non-crystalline As39Ge30Se31; r2SCAN with HSE06's shift (remark: a learned potential made the glass); refractive index at 1550 nm: 3.629